Calculated properties

| crystal | space group | case | theory | remark | result |
|---|---|---|---|---|---|
| MnFe5B3 | Cmcm | - | DFT (r2SCAN) | - | largest atomic magnetic moment 2.81 μB; saturation magnetic polarisation Js 1.98 T; magnitude of the spin polarization at the Fermi level 32 %; energy advantage of parallel spin alignment over the best alternative arrangement 19 meV per magnetic atom |
| ITZO glass (In:Sn:Zn = 41:32:27) | - | - | DFT (r2SCAN) | a learned potential made the glass | low-frequency dielectric constant 15.484 |
| CeNbO4 | I41/a | - | DFT (r2SCAN) | - | ΔEf -3.38 eV atom⁻¹ |
| NbVW | P-3m1 | - | DFT-PBEsol | - | lowest optical phonon frequency at Γ (imaginary shown as negative) 136.2 1/cm |
| CaHOF | Pmn21 | - | r2SCAN+rVV10 | - | V/N 12.0 Å³ per atom |
| Mg3RhIr2Sn3 | P-62m | - | DFT (r2SCAN) | - | width of the hyperbolic region 0.00 eV; mean imaginary part of the interband dielectric function from 800 to 2500 nm 37 |
| Pr3Sb5O12 | I-43m | - | DFT (r2SCAN) | - | bulk modulus 61.8 GPa |
| anti-Ruddlesden–Popper Ca4As2O | I4/mmm | - | DFT (r2SCAN) | - | calculated E_gap 1.58 eV |
| Hf2Al3Ge2 | C2/m | - | DFT (r2SCAN) | - | average Bader volume of Hf 15.7 Å^3; average Bader volume of Al 14.4 Å^3; average Bader volume of Ge 22.9 Å^3 |
| β-silicon nitride | - | P_Si-v_Si pair | hybrid DFT (HSE06) | the host may rearrange around P_Si–v_Si(+1); P_Si–v_Si can rearrange into a lower defect; v_Si can rearrange into a lower defect | pair binding energy (energy released on pairing) for P_Si^{+} + v_Si^{0} -> (P_Si–v_Si)^{+} 0.59 eV |
| PrZnSn | P63/mmc | - | DFT (r2SCAN) | - | bulk modulus K 66 GPa |
| YHf2Ga9 | P4/mmm | - | DFT (r2SCAN) | - | reflectance at a wavelength of 450 nm 64 %; reflectance at a wavelength of 550 nm 62 %; reflectance at a wavelength of 633 nm 61 %; reflectance at a wavelength of 650 nm 61 % |
| TiRuGe | Ima2 | - | DFT (r2SCAN) | - | Ti-3d N(EF) per eV per Ti atom 0.41; Ru-4d N(EF) per eV per Ru atom 0.37; Ge-4s N(EF) per eV per Ge atom 0.006; Ge-4p N(EF) per eV per Ge atom 0.080 |
| Rb3Au7 | Cmmm | n-type conduction | r2SCAN with spin–orbit coupling | The undoped crystal's own electrons and holes change the coefficient by 10 μV/K or more up to 10²¹ per cm³ at 300 K, up to 10²¹ at 600 K and up to 10²¹ at 900 K, and the second set's often at heavier doping and lower temperature too. Those values hang on the overlap, and on giving electrons and holes the same relaxation time. r2SCAN can close a real gap. HSE06 gives these bands no gap | Seebeck coefficient S at T = 300 K and doping concentration 1e+18 cm⁻³ -2 μV/K; Seebeck coefficient S at T = 300 K and doping concentration 1e+19 cm⁻³ -2 μV/K; Seebeck coefficient S at T = 300 K and doping concentration 1e+20 cm⁻³ -2 μV/K; Seebeck coefficient S at T = 300 K and doping concentration 1e+21 cm⁻³ 0 μV/K |
| SrAl2H8 | C2/m | - | r2SCAN shifted to the HSE06 gap | - | index of refraction at 589 nm almost perpendicular to the ab-plane 1.82; refractive index for 589 nm light polarised at an angle of 8° to the a-axis 1.84; refractive index n along [010] at λ = 589 nm 1.85 |
| orthorhombic LaInO3 | Pnma | Sn on In's site, in the growth that favours it most | r2SCAN with HSE06 band edges | further charges may be stable | defect formation energy ΔHD,q (q = +1, EF = EV) -2.80 eV; defect formation energy ΔHD,q (q = -1, EF = EV) 5.85 eV |